[r2SCAN+rVV10] half-Heusler HoNiSb(110) with a tetragonal Pd4Se(110) overlayer (remark: this method failed a lab check: work of separation): ideal work of separation (W_sep) = 3.10 J/m^2
[r2SCAN] Ti2RhAu (space group P4/mmm): C_abs/V of a small sphere in water (400–700 nm) = 15 μm²/μm³, C_abs/V of a small sphere in water (700–1350 nm) = 4.7 μm²/μm³
[r2SCAN] La6RuZn2 (space group Amm2): Zn NQCC (absolute value) = 11.3 MHz, highest nuclear quadrupole resonance frequency of zinc = 3.24 MHz
[r2SCAN] orthorhombic Lu2Nb4Ga3C3 (space group Cmcm): site magnetic moment (max.) = 0.02 μ_B, magnetisation μ0M = 0.02 T, magnitude of the spin polarisation of the Fermi-level density of states = 5 %
[r2SCAN+rVV10] Ba2P7I (space group P21/m): average partial charge on barium by Bader partitioning = 1.46 e, average partial charge on phosphorus by Bader partitioning = -0.31 e, average partial charge on iodine by Bader partitioning = -0.72 e
[r2SCAN] trigonal Cs3BaPb2F9 (space group P-3m1): hole effective mass in the ab plane = 0.76 m_e, hole effective mass along c = 1.1 m_e
[r2SCAN+rVV10] triclinic ZnI2 (space group P1): bulk elastic modulus = 15 GPa
[r2SCAN with HSE06 band edges] monoclinic Ba2Ho(BO3)2Cl (space group P21/m), point defect Si_B, site 2e at 0.62 0.25 0.27, in the growth that favours it most: defect formation energy of the +1 charge state for EF at the valence band edge = -2.07 eV, defect formation energy of the 0 charge state for EF at the valence band edge = 2.22 eV, defect formation energy of the -1 charge state for EF at the valence band edge = 6.58 eV
[r2SCAN+rVV10 with dielectric-dependent hybrid r2SCAN band edges] F-43m ZnTe(110) on P-4m2 AlInAs2(100) [zincblende (110)], fit 3 (remark: this method missed its lab check): hole barrier from ZnTe into AlInAs2 = -0.11 eV, electron barrier from AlInAs2 into ZnTe = 0.60 eV
[r2SCAN+rVV10] trigonal ordered Cs1.5Rb0.5MgCl4 (space group P-3m1): energy above the convex hull = 77 meV atom⁻¹, E_coh = 3.50 eV/atom, ρ = 2.79 g cm⁻³
[r2SCAN+rVV10] triclinic MgGaAlTeSe3 (space group P1): shear modulus = 20.1 GPa, Young's modulus = 51.4 GPa, Poisson's coefficient ν = 0.28, ρ = 4.30 g cm⁻³, bulk modulus B = 37.8 GPa, universal elastic anisotropy (AU) = 1.4
[r2SCAN] orthorhombic Hf2Rh3Ir3 (space group Pmmm): average partial charge on hafnium by Bader partitioning = 1.85 e, average partial charge on rhodium by Bader partitioning = -0.46 e, average partial charge on iridium by Bader partitioning = -0.77 e
[r2SCAN] rhombohedral TiMo4 (space group R-3m): electrical resistivity along the a axis at 300 K = 6.7 μΩ cm, c-axis resistivity at 300 K = 10 μΩ cm
[r2SCAN+rVV10] tetragonal ordered K0.5Na0.5AlTe2(310) (space group P4/mcc): surface formation energy = 0.38 J/m^2
[mBEEF] tetragonal Hf2GaSb3 (space group P-4m2): V/N = 21.4 Å^3/atom
[r2SCAN+rVV10] K2UAsS5 (space group Cmc21): formation energy per atom = -1.16 eV/atom
[r2SCAN] Sr3Ir4Sn13 (space group Pm-3n), 119Sn Mössbauer spectrum: mean isomer shift δ with respect to CaSnO3 or SnO2 = 2.16 mm/s
[r2SCAN+rVV10] cubic CoGa(110) with a hexagonal ZrB2(10-11) overlayer: ideal work of separation (W_sep) = 3.42 J/m^2, shortest interatomic distance across the interface = 2.10 Å, work function difference (ZrB2 minus CoGa) = -0.81 eV
[r2SCAN] Mn5Co24 (space group I-43m): formation energy per atom = -0.06 eV/atom
[r2SCAN+rVV10] orthorhombic SrRhBi2 (space group Immm): imaginary part of the dielectric constant due to interband transitions at 0.5 eV = 47, imaginary part of the dielectric constant due to interband transitions at 0.75 eV = 32, imaginary part of the dielectric constant due to interband transitions at 1 eV = 27, imaginary part of the dielectric constant due to interband transitions at 1.25 eV = 20, imaginary part of the dielectric constant due to interband transitions at 1.5 eV = 18, imaginary part of the dielectric constant due to interband transitions at 2 eV = 15
[r2SCAN] tetragonal Hf4MnRh3 (space group P4/mmm): total DOS at the Fermi energy calculated with SOC = 0.56 per eV per atom, binding energy per atom relative to free atoms (SOC included) = 6.10 eV/atom
[r2SCAN+SOC] orthorhombic MgZnSnO4 (space group Imma), electrons: highest power factor normalised by the relaxation time at 300 K = 2.2 ×10¹⁰ W/(m K² s), highest power factor normalised by the relaxation time at 600 K = 6.0 ×10¹⁰ W/(m K² s), highest power factor normalised by the relaxation time at 900 K = 11 ×10¹⁰ W/(m K² s)
[r2SCAN] Ca2Zn3InGa4 (space group P-4m2): imaginary part of the dielectric constant due to interband transitions at 0.5 eV = 25, imaginary part of the dielectric constant due to interband transitions at 0.75 eV = 22, imaginary part of the dielectric constant due to interband transitions at 1 eV = 18, imaginary part of the dielectric constant due to interband transitions at 1.25 eV = 16, imaginary part of the dielectric constant due to interband transitions at 1.5 eV = 23, imaginary part of the dielectric constant due to interband transitions at 2 eV = 23
[r2SCAN] orthorhombic NaGdTiO4 (space group Pbcm): B/G = 2.22, longitudinal speed of sound = 5.87 km s⁻¹, transverse speed of sound = 3.11 km s⁻¹, average speed of sound = 3.48 km s⁻¹, T_Debye = 445 K, minimum lattice thermal conductivity κ_min = 1.2 W/(m K)
[r2SCAN] orthorhombic Pt4Ag (space group Immm): mean ε2 over 800–2500 nm (interband only, no Drude term) = 78
[r2SCAN+rVV10] cubic InAs(111)A with an orthorhombic TiGe2(010) overlayer: shortest interatomic distance across the interface = 2.66 Å, potential step due to the interface dipole = -0.06 eV
[r2SCAN+D3(BJ)-ATM] rhombohedral Na2LiAg3C6 (space group R32), +2.25% uniaxial strain along [11-20], other dimensions held: mean clamped-ion dielectric constant = 3.512, long-wavelength refractive index n∞ averaged over polarisation directions = 1.874
[r2SCAN+rVV10] Cs2LiBiBr6 (space group Fm-3m): electron effective mass m* = 0.53 m_e
[r2SCAN] trigonal Ag3ZnGa6 (space group P-3m1): nearest-neighbour Zn–Ga distance = 2.68 Å, distance between nearest gallium atoms = 2.76 Å, nearest-neighbour Ag–Ga distance = 2.77 Å
[r2SCAN] orthorhombic NaSe (space group Cmce) (remark: doubtful: it relaxed to a cell whose proportions differ from the given one's by over 8%; without LO-TO splitting): ω_max(Γ) = 248 cm-1
[r2SCAN+D3(BJ)] monoclinic HfPdSi(010) (space group P21/m), 7.8 Å film (remark: doubtful: it includes the strain energy of another functional's geometry): surface formation energy = 2.71 J/m^2
[r2SCAN shifted to the HSE06 gap] monoclinic Na2BiPuS4 (space group P2/m): index of refraction at 589 nm for light polarized perpendicular to the ab-plane = 2.42, index of refraction for a-polarized light (589 nm) = 2.63, refractive index along the b axis at 589 nm = 2.69